[r2SCAN+rVV10] IrBi4I2 (space group I4/m): D_calc = 8.74 g/cc, energy above the convex hull of competing phases = 51 meV/atom, energy of cohesion = 3.13 eV per atom, DOS at EF = 0.30 per eV per atom
[DFT (r2SCAN)] V4C2N (space group P4122), no spin: D_calc = 5.82 g/cc, energy of cohesion = 6.34 eV per atom, DOS at EF = 0.645 per eV per atom
[DFT (r2SCAN)] lanthanum manganese silicide (LaMnSi) (space group P4/nmm): D_calc = 5.54 g/cc, energy above the convex hull of competing phases = -43 meV/atom, energy of cohesion = 4.55 eV per atom
[DFT-PBE] Fe2As (space group P-62m): D_calc = 8.23 g/cc, energy of cohesion = 4.32 eV per atom, DOS at EF = 0.92 per eV per atom
[DFT (r2SCAN)] barium thulium protactinium oxide (Ba₂TmPaO₆) (space group Fm-3m): D_calc = 7.68 g/cc
[DFT (r2SCAN)] intermetallic V₃Ru₂Rh₄Ga₃ (space group P-3m1): D_calc = 9.97 g/cc, energy of cohesion = 5.29 eV per atom, DOS at EF = 0.902 per eV per atom
[DFT (r2SCAN)] CsNF6 (space group R-3m): D_calc = 3.38 g/cc, energy of cohesion = 2.16 eV per atom
[r2SCAN+rVV10] AlGaPoTe₄ (space group I-4): D_calc = 5.99 g/cc, energy above the convex hull of competing phases = -29 meV/atom, energy of cohesion = 3.11 eV per atom
[r2SCAN+rVV10] ReBa₃N₄I (space group P2₁/m): D_calc = 6.11 g/cc, energy above the convex hull of competing phases = -137 meV/atom, energy of cohesion = 5.19 eV per atom
[DFT-PBE] intermetallic HfCo₃Be₂ (space group P6/mmm): D_calc = 9.15 g/cc, energy above the convex hull of competing phases = 1 meV/atom, energy of cohesion = 5.15 eV per atom, DOS at EF = 0.99 per eV per atom
[DFT (r2SCAN)] magnesium manganese nitride (Mg₂MnN₃) (space group Cmc2₁): D_calc = 3.45 g/cc, energy above the convex hull of competing phases = 107 meV/atom, energy of cohesion = 4.22 eV per atom
[DFT (r2SCAN)] magnesium scandium sulfide (MgScS₂) (space group P-3m1): D_calc = 3.10 g/cc, energy above the convex hull of competing phases = 89 meV/atom, energy of cohesion = 4.72 eV per atom, DOS at EF = 0.45 per eV per atom